Computed values

LaPt₂Al₉ (No. 141) was studied in DFT-r2SCAN, where its G equals 55.9 GPa, its Young's modulus equals 144 GPa, its Poisson ratio equals 0.29, its density equals 6.26 g/cm³, its bulk modulus of elasticity equals 111 GPa and its universal anisotropy index (5G_V/G_R + K_V/K_R − 6) equals 0.31. Within r²SCAN+U, Mg30NiCoO32 (P4/mmm) is found to have a G of 132 GPa, a Young's modulus of 314 GPa, a Poisson ratio of 0.19, a density of 3.79 g/cm³, a bulk modulus of elasticity of 169 GPa and a universal anisotropy index (5G_V/G_R + K_V/K_R − 6) of 0.14. Ca2MgPt4Si3 (P-4m2) was studied in DFT-r2SCAN, where its G equals 23.4 GPa, its Young's modulus equals 66.0 GPa, its Poisson ratio equals 0.41, its density equals 8.97 g/cm³, its bulk modulus of elasticity equals 122 GPa and its universal anisotropy index (5G_V/G_R + K_V/K_R − 6) equals 5.9. Within DFT-r2SCAN, FeNi₆Zn (No. 123) is found to have a G of 94.0 GPa, a Young's modulus of 244 GPa, a Poisson ratio of 0.30, a density of 9.00 g/cm³, a bulk modulus of elasticity of 201 GPa and a universal anisotropy index (5G_V/G_R + K_V/K_R − 6) of 1.2. Ca₂₃NiHf₄O₃₂ (No. 65) was studied in DFT-r2SCAN, where its G equals 73 GPa and its Young's modulus equals 180 GPa. Ca2CoRh4B4 (Fmmm) was studied in DFT-r2SCAN, where its G equals 96 GPa and its Young's modulus equals 242 GPa. MgZn₂S₃ (No. 36) was studied in DFT-r2SCAN, where its G equals 29 GPa and its Young's modulus equals 76 GPa. TiCu₃Zn₉ (No. 12) was studied in DFT-r2SCAN, where its G equals 55.4 GPa, its Young's modulus equals 143 GPa, its Poisson ratio equals 0.29, its density equals 7.72 g/cm³, its bulk modulus of elasticity equals 111 GPa and its universal anisotropy index (5G_V/G_R + K_V/K_R − 6) equals 0.33. Within DFT-r2SCAN, AuSi (No. 62) is found to have a G of 15 GPa and a Young's modulus of 43 GPa. KH₃PO₃F (No. 14) was studied in DFT-r2SCAN, where its G equals 8.0 GPa, its Young's modulus equals 20.4 GPa, its Poisson ratio equals 0.28, its density equals 2.09 g/cm³, its bulk modulus of elasticity equals 15.1 GPa and its universal anisotropy index (5G_V/G_R + K_V/K_R − 6) equals 1.3. Within DFT-r2SCAN, SrHo2O4 (Pnma) is found to have a G of 72.0 GPa, a Young's modulus of 182 GPa, a Poisson ratio of 0.26, a density of 7.95 g/cm³, a bulk modulus of elasticity of 124 GPa and a universal anisotropy index (5G_V/G_R + K_V/K_R − 6) of 0.18. delafossite palladium cobalt oxide (No. 166) was studied in r²SCAN+U, where its G equals 97.8 GPa, its Young's modulus equals 257 GPa, its Poisson ratio equals 0.31, its density equals 7.99 g/cm³, its bulk modulus of elasticity equals 220 GPa and its universal anisotropy index (5G_V/G_R + K_V/K_R − 6) equals 1.2. As measured, CoPdO2 (R-3m) has a bulk modulus of 224 GPa (delafossite, 3rd-order Birch-Murnaghan fit, high-pressure XRD). Ta₅Sb₄ (No. 87) was studied in DFT-r2SCAN, where its G equals 58.0 GPa, its Young's modulus equals 148 GPa, its Poisson ratio equals 0.28, its density equals 12.2 g/cm³, its bulk modulus of elasticity equals 111 GPa and its universal anisotropy index (5G_V/G_R + K_V/K_R − 6) equals 1.8. ScCrC₂ (No. 62) was studied in DFT-r2SCAN, where its G equals 117 GPa and its Young's modulus equals 292 GPa. Rh₂AgSn₂ (No. 127) was studied in DFT-r2SCAN, where its G equals 51.1 GPa, its Young's modulus equals 138 GPa, its Poisson ratio equals 0.35, its density equals 10.4 g/cm³, its bulk modulus of elasticity equals 149 GPa and its universal anisotropy index (5G_V/G_R + K_V/K_R − 6) equals 0.21. Within DFT-r2SCAN, SrAu₂Si₂ (No. 139) is found to have a G of 20.3 GPa, a Young's modulus of 56.1 GPa, a Poisson ratio of 0.38, a density of 8.65 g/cm³, a bulk modulus of elasticity of 80.3 GPa and a universal anisotropy index (5G_V/G_R + K_V/K_R − 6) of 0.18. ReGe2 (C2/m) was studied in DFT-r2SCAN, where its G equals 104 GPa, its Young's modulus equals 260 GPa, its Poisson ratio equals 0.25, its density equals 11.4 g/cm³, its bulk modulus of elasticity equals 168 GPa and its universal anisotropy index (5G_V/G_R + K_V/K_R − 6) equals 0.66. C₃₂H₃₀Ag₂N₄O₈ (No. 2) was studied in r²SCAN+rVV10, where its G equals 11.6 GPa, its Young's modulus equals 30.3 GPa, its Poisson ratio equals 0.31, its density equals 1.97 g/cm³, its bulk modulus of elasticity equals 18.3 GPa and its universal anisotropy index (5G_V/G_R + K_V/K_R − 6) equals 9.5. C₁₂H₂₈O₄P₂PtS₄ (No. 2) was studied in r²SCAN+rVV10, where its G equals 4.2 GPa, its Young's modulus equals 11.1 GPa, its Poisson ratio equals 0.31, its density equals 1.96 g/cm³, its bulk modulus of elasticity equals 9.1 GPa and its universal anisotropy index (5G_V/G_R + K_V/K_R − 6) equals 3.0. Au₇Sb₃ (No. 71) was studied in DFT-r2SCAN, where its G equals 19.3 GPa, its Young's modulus equals 54.4 GPa, its Poisson ratio equals 0.41, its density equals 13.3 g/cm³, its bulk modulus of elasticity equals 101 GPa and its universal anisotropy index (5G_V/G_R + K_V/K_R − 6) equals 12. Within r²SCAN+rVV10, CdBi₂ (No. 98) is found to have a G of 8.2 GPa, a Young's modulus of 22.7 GPa, a Poisson ratio of 0.38, a density of 8.64 g/cm³ and a bulk modulus of elasticity of 31.9 GPa. C₆H₈CaN₂O₈S₂ (No. 2) was studied in r²SCAN+rVV10, where its G equals 12.3 GPa, its Young's modulus equals 32.2 GPa, its Poisson ratio equals 0.32, its density equals 1.99 g/cm³, its bulk modulus of elasticity equals 24.1 GPa and its universal anisotropy index (5G_V/G_R + K_V/K_R − 6) equals 3.7. Y2Pd3GaAl4 (P-4m2) was studied in DFT-r2SCAN, where its G equals 26.1 GPa, its Young's modulus equals 72.5 GPa, its Poisson ratio equals 0.39, its density equals 6.06 g/cm³, its bulk modulus of elasticity equals 109 GPa and its universal anisotropy index (5G_V/G_R + K_V/K_R − 6) equals 1.1. Within DFT-r2SCAN, HoMnSn₂ (No. 55) is found to have a G of 41 GPa and a Young's modulus of 102 GPa. Ag2CdGeTe3S (Cm) was studied in r²SCAN+rVV10, where its G equals 14 GPa and its Young's modulus equals 38 GPa. YbPdSn2 (Cmcm) was studied in DFT-r2SCAN, where its G equals 28 GPa and its Young's modulus equals 74 GPa. Within DFT-r2SCAN, YSc₅Ga₃ (No. 193) is found to have a G of 43.8 GPa, a Young's modulus of 109 GPa, a Poisson ratio of 0.25, a density of 4.54 g/cm³, a bulk modulus of elasticity of 71.6 GPa and a universal anisotropy index (5G_V/G_R + K_V/K_R − 6) of 0.43. Within DFT-r2SCAN, La2InN3 (C2/c) is found to have a G of 47.6 GPa, a Young's modulus of 122 GPa, a Poisson ratio of 0.29, a density of 6.92 g/cm³, a bulk modulus of elasticity of 91.6 GPa and a universal anisotropy index (5G_V/G_R + K_V/K_R − 6) of 0.82. Within DFT-r2SCAN, Nb₂W₂Mo₃ (No. 12) is found to have a G of 112 GPa, a Young's modulus of 293 GPa, a Poisson ratio of 0.31, a density of 12.3 g/cm³, a bulk modulus of elasticity of 256 GPa and a universal anisotropy index (5G_V/G_R + K_V/K_R − 6) of 0.25. Within r²SCAN+rVV10, La₄AsTe₃ (No. 65) is found to have a G of 32.0 GPa, a Young's modulus of 81.9 GPa, a Poisson ratio of 0.28, a density of 6.43 g/cm³, a bulk modulus of elasticity of 62.0 GPa and a universal anisotropy index (5G_V/G_R + K_V/K_R − 6) of 2.5. ordered GeTe₀.₅S₀.₅ (No. 11) was studied in DFT-r2SCAN, where its G equals 16.5 GPa, its Young's modulus equals 39.6 GPa, its Poisson ratio equals 0.20, its density equals 5.01 g/cm³, its bulk modulus of elasticity equals 17.8 GPa and its universal anisotropy index (5G_V/G_R + K_V/K_R − 6) equals 3.9. Ti5O8 (P1) was studied in r²SCAN+U, where its G equals 77 GPa and its Young's modulus equals 193 GPa.